Simulation summary

NaCuZrTe₃ (Pnma, orthorhombic) was studied in r2SCAN+rVV10 shifted to the HSE06 gap, where its computed onset above band gap equals 0.22 eV, its onset of direct absorption at 10 per μm equals 1.28 eV, its direct absorption at 589 nm equals 22 per μm and its efficiency of an ideal solar cell 0.5 μm thick by direct absorption equals 13.8 %.

Ca₂BiO₂(AsO₄) (Cmc2₁, orthorhombic) was studied in HSE06, where its computed least direct gap equals 4.58 eV, its computed band gap with spin-orbit coupling equals 4.16 eV and its computed least direct gap with spin-orbit coupling equals 4.18 eV.

KScCdF₆ (P312, trigonal) was studied in LDA, where its mean electron mass equals 0.69 m_e.

ScTi₂PtN (I4/mcm, tetragonal) was studied in LDA (remark: doubtful: the average over energy may be far from the value at the Fermi level itself, and can even change the other way), where its density of states within about 0.2 eV of the Fermi level equals 0.464 states/eV per atom.

Li3CoCr3O8 (R-3m) was studied in r2SCAN+U, where its nearest neighbours (Co–O) equals 1.89 Å, its nearest neighbours (Cr–O) equals 1.99 Å and its nearest neighbours (Li–O) equals 2.11 Å.

Nb4Mo3Fe (Pmmm) was studied in r²SCAN, where its log moment slope with log volume equals 3.32 and its hydrostatic bulk modulus equals 204 GPa.

Within r²SCAN, the (011̄2) facet of Ti₂Ir₃Al (P3̄m1, trigonal) is found to have a surface energy of 1.52 J/m2.

NaAg2Bi3S6 (C2/m) was studied in r²SCAN, where its nearest neighbours (Ag–S) equals 2.78 Å, its nearest neighbours (Bi–S) equals 2.78 Å and its nearest neighbours (Na–S) equals 2.86 Å.

Sr₂Mg(BO₃)₂ (C2/m, monoclinic) was studied in r²SCAN, where its highest phonon frequency equals 1385 cm-1, its highest longitudinal phonon frequency at gamma equals 1385 cm-1, its mean phonon frequency equals 478 cm-1, its Debye temperature of the mean phonon frequency equals 917 K, its widest phonon gap equals 246 cm-1 and its zero point energy equals 88.9 meV/atom.

Within r²SCAN, LaAg₄Al (Cmmm, orthorhombic) is found to have a field gradient Vzz (La) of 6.28 ×10²¹ V/m², a field gradient's asymmetry (La) of 0.32, a quadrupole coupling size (La) of 31.3 MHz, a highest NQR line (La) of 6.64 MHz, a field gradient Vzz (Al) of 0.48 ×10²¹ V/m² and a field gradient's asymmetry (Al) of 0.63.

CeMn₂Si₂ (I4/mmm, tetragonal) was studied in r²SCAN, where its absorption of a small sphere in water (400 to 700 nm) equals 13 μm²/μm³ and its absorption of a small sphere in water (700 to 1350 nm) equals 4.7 μm²/μm³.

BaCaAgBi (F4̄3m, cubic) (absolute temperature 300 K) was studied in r2SCAN+rVV10, where its cubic forces at classical thermal displacements percent of harmonic equals 24, its four phonon percent of heat carrying phonons scattering equals 20 and its tunnelling percent of conductivity equals 12.

Within r2SCAN+rVV10, CuMnP₂S₆ (C2, monoclinic) is found to have a bulk over shear modulus of 1.83, a longitudinal sound speed of 4.25 km/s, a transverse sound speed of 2.39 km/s, a mean sound speed of 2.66 km/s, a Debye temperature of 293 K and a minimum lattice thermal conductivity of 0.69 W/(m K).

The W-vacancy pair (W_Hf–V_Hf) in HZO (Pc, monoclinic) (alloy in an ordered configuration) was studied in r²SCAN (remark: W_Hf–v_Hf(-5) may not be converged; W_Hf–v_Hf can rearrange into a lower defect; v_Hf can rearrange into a lower defect; a level of W_Hf–v_Hf may be missing), where its binding energy (positive if they attract) (W_Hf(-1) + v_Hf(-4) → W_Hf–v_Hf(-5)) equals -0.32 eV.

Within HSE06 + spin-orbit coupling, electrons in the conduction band of Be₂(BO₃)(OH)·H₂O (P1, triclinic) is found to have a Seebeck coefficient at 900 K (doping 1e+18 per cm³) of -557 μV/K, a Seebeck coefficient at 900 K (doping 1e+19 per cm³) of -360 μV/K and a Seebeck coefficient at 900 K (doping 1e+20 per cm³) of -175 μV/K.

Within r²SCAN, ScPd₆Sn (P4/mmm, tetragonal) is found to have a states at the Fermi level per eV per atom of its element (Sc 3d) of 0.23, a states at the Fermi level per eV per atom of its element (Pd 4d) of 0.18, a states at the Fermi level per eV per atom of its element (Sn 5s) of 0.024 and a states at the Fermi level per eV per atom of its element (Sn 5p) of 0.23.

Within r²SCAN, CaCuAs (P6₃/mmc, hexagonal) (absolute temperature 300 K) is found to have a frequency below which heat is carried in 100 nm grains (50%) of 90 cm-1 and a frequency below which heat is carried in 100 nm grains (90%) of 157 cm-1.

Within r²SCAN, orthopyroxene magnesium metagermanate is found to have a mean on site force constant (Mg) of 165 N/m, a mean on site force constant (Ge) of 597 N/m and a mean on site force constant (O) of 277 N/m.

BaNi2Rh (R-3m) was studied in r²SCAN, where its states at the Fermi level equals 1.43 per eV per atom.

LaAl₂AmO₆ (Imm2, orthorhombic) was studied in r²SCAN, where its energy above hull equals 12 meV/atom, its cohesive energy equals 6.50 eV/atom, its density equals 8.22 g/cm³ and its formation energy with spin-orbit coupling equals -3.463 eV/atom.

Within PBEsol, BaLi₂GeS₄ (I4̄, tetragonal) is found to have a volume of 25.2 Å³/atom.

Within r2SCAN+rVV10, P4/mcc NbTe4(100) on P63/mmc Zr3Al3C5(0001) is found to have a work of separation of 1.56 J/m², a shortest distance across of 2.68 Å and a contact potential of 2.02 eV.

K₂NaHgF₆ (P2₁/c, monoclinic) was studied in r²SCAN, where its sizes of spin moments (with spin-orbit coupling, Hg) equals 0.33 μB and its net spin moment (with spin-orbit coupling) equals 0.97 μB per formula unit.

Within r²SCAN, NaScSSe (P3m1) (remark: doubtful) is found to have a hole mass (harmonic mean over directions) of 0.486 m_e.